tetragonal YbBi$_{2}$O$_{4}$Cl [P4/mmm], 600 K / r²SCAN / a-axis phonon thermal conductivity κ$_{ph}$: 4.8 W/(m K) / phonon thermal conductivity along b: 4.8 W/(m K) / c-axis lattice thermal conductivity: 0.73 W/(m K)
tetragonal NaCu$_{3}$Zn$_{2}$Sn$_{2}$Se$_{8}$ [P$\bar{4}$] / HSE06 / calculated bandgap: 1.08 eV
monoclinic Pt$_{5}$As [C2/m] / r²SCAN / V$_{zz}$ at the As nucleus: 2.61 ×10²¹ V/m² / arsenic electric field gradient (EFG) asymmetry parameter: 0.70 / magnitude of the As quadrupole coupling constant: 19.7 MHz / highest ν$_{NQR}$(As): 10.6 MHz
cubic Sr$_{2}$ScSnO$_{6}$ [Fm$\bar{3}$m] / r²SCAN / Sr 4d PDOS at E$_{F}$ (states/eV/Sr atom): 0.038 / Sc 3d PDOS at E$_{F}$ (states/eV/Sc atom): 0.014 / Sn 5s PDOS at E$_{F}$ (states/eV/Sn atom): 0.00 / Sn 5p PDOS at E$_{F}$ (states/eV/Sn atom): 0.010 / O 2p PDOS at E$_{F}$ (states/eV/O atom): 0.69